Simulation summary

[r2SCAN with spin–orbit coupling] AlCuTeSe (space group I2_12_12_1) (remark: The undoped crystal's own electrons and holes change the coefficient by 10 μV/K or more up to 10¹⁸ per cm³ at 900 K, and the second set's often at heavier doping and lower temperature too. Those values hang on the gap, and on giving electrons and holes the same relaxation time. r2SCAN usually makes a gap too narrow. HSE06 gives these bands a gap of 1.70 eV): undoped conductivity over relaxation time (a, 600 K) = 7.5e-05 ×10¹⁸ per Ω m s, undoped conductivity over relaxation time (a, 900 K) = 0.0058 ×10¹⁸ per Ω m s, undoped conductivity over relaxation time (b, 600 K) = 7.8e-05 ×10¹⁸ per Ω m s, undoped conductivity over relaxation time (b, 900 K) = 0.0060 ×10¹⁸ per Ω m s, undoped conductivity over relaxation time (c, 600 K) = 8e-05 ×10¹⁸ per Ω m s, undoped conductivity over relaxation time (c, 900 K) = 0.0059 ×10¹⁸ per Ω m s
[r2SCAN+rVV10] rubidium platinum arsenide Rb2PtAs2 (space group Cmcm): rms displacement along one axis at 298 K (Rb) = 0.160 Å, rms displacement along one axis at 298 K (Pt) = 0.142 Å, rms displacement along one axis at 298 K (As) = 0.138 Å
[mBEEF] WCu7 (space group Fm-3m): formation energy = 0.35 eV/atom
[r2SCAN] intermetallic EuGa2 (space group Imma): bulk modulus = 55 GPa
[r2SCAN+rVV10] Rb3BiAs6Se12 (space group P-3): mean electron effective mass = 0.37 m_e
[r2SCAN] BiCa4Se2I (space group I4/mmm): formation energy = -1.79 eV/atom
[r2SCAN] intermetallic Mn2Co4Zn3 (space group P-3m1): site moments (Mn) = 3.20 μB
[r2SCAN] lanthanum gold gallium silicide LaAu2GaSi (space group P4/nmm): field gradient Vzz (La) = 5.71 ×10²¹ V/m², field gradient's asymmetry (La) = 0.00, quadrupole coupling size (La) = 28.4 MHz, highest NQR line (La) = 6.09 MHz, field gradient Vzz (Ga) = -4.42 ×10²¹ V/m², field gradient's asymmetry (Ga) = 0.00
[r2SCAN] lanthanum iridium telluride La6Ir3Te (space group P2_1/m): plasma frequency = 1.80 eV, rms Fermi velocity = 2.42 ×10⁵ m/s, resistivity times mean free path = 39.7 ×10⁻¹⁶ Ω m², lowest plasma frequency = 1.34 eV, highest plasma frequency = 2.27 eV, resistivity times mean free path along best axis = 26.4 ×10⁻¹⁶ Ω m²
[optB88-vdW] lanthanum gold germanide La2AuGe (space group Amm2), same cell size and shape as La2RhGe: density of states within about 0.2 eV of the Fermi level = 0.756 states/eV per atom, mean Fermi velocity = 2.930 10⁵ m/s
[r2SCAN] intermetallic CoCu3Ga6 (space group P3m1): states at the Fermi level per eV per atom of its element (Co 3d) = 0.52, states at the Fermi level per eV per atom of its element (Cu 3d) = 0.073, states at the Fermi level per eV per atom of its element (Ga 4s) = 0.062, states at the Fermi level per eV per atom of its element (Ga 4p) = 0.16
[r2SCAN with spin–orbit coupling] copper tin phosphide Cu4SnP10 (space group R3m): r2SCAN gap with the coupling = 0.59 eV
[r2SCAN] RbCeHgO3 (space group Cm): formation energy = -2.28 eV/atom
[r2SCAN] ordered Li2Sr0.5Ca0.5SiO4 (space group Pbcm): rms displacement at 298 K (Ca, a) = 0.079 Å, rms displacement at 298 K (Ca, b) = 0.083 Å, rms displacement at 298 K (Ca, c) = 0.075 Å, rms displacement at 298 K (Si, a) = 0.061 Å, rms displacement at 298 K (Si, b) = 0.062 Å, rms displacement at 298 K (Si, c) = 0.063 Å
[r2SCAN] intermetallic ZrTi2Al4 (space group I4/mmm): states at the Fermi level per eV per atom of its element (Zr 4d) = 0.93, states at the Fermi level per eV per atom of its element (Ti 3d) = 0.97, states at the Fermi level per eV per atom of its element (Al 3p) = 0.17
[r2SCAN+rVV10] barium gallium telluride BaGa2Te4 (space group Fddd) (remark: another defect is cheaper): energy of the cheapest swap of two unlike atoms = 3.32 eV
[HSE06] potassium chromium vanadium sulfide K2Cr2VS6 (space group C2/m): computed least direct gap = 0.96 eV
[PBEsol] tin carbide SnC (space group P4_2/mnm): computed band gap = 1.06 eV
[r2SCAN+rVV10] Ga2O3-Al2O3-ZnO glass (molar ratio 65.7:19.4:14.8) (remark: a learned potential made the glass): density = 4.844 g/cm³, Young's modulus = 122.077 GPa, mean coordination of the cations = 4.568, mean bond length = 1.880 Å, formation energy = -2.230 eV/atom
[r2SCAN] ordered Sn0.25Ge0.75 (space group P-4m2), (113) surface plane: surface energy = 0.88 J/m2
[r2SCAN] rubidium cobalt iridium sulfide RbCoIrS3 (space group P2_1/m): mean electron effective mass = 11.00 m_e
[r2SCAN] ordered MoAs0.5P1.5 (space group Cm): field gradient Vzz (As) = -11.9 ×10²¹ V/m², field gradient's asymmetry (As) = 0.49, quadrupole coupling size (As) = 89.5 MHz, highest NQR line (As) = 46.5 MHz
[HSE06] indium aluminum arsenide In5Al2As7 (space group I-4m2), Zn substituting for In (Zn(In)) (site 1 of 3), site fraction 1/10 (remark: doubtful): net spin moment of the cell = 0.000 μB, largest spin moment on one atom = 0.000 μB
[r2SCAN] intermetallic ScHf3Rh4 (space group Pmmm): unscreened plasma energy of free electrons = 5.68 eV, least unscreened plasma energy over polarisations = 4.49 eV, lowest plasmon = 12.16 eV, plasmonic quality −ε1/ε2 at 633 nm = 0.43, sunlight absorbed by an opaque piece = 41 %, daylight through a 10 nm film = 47 %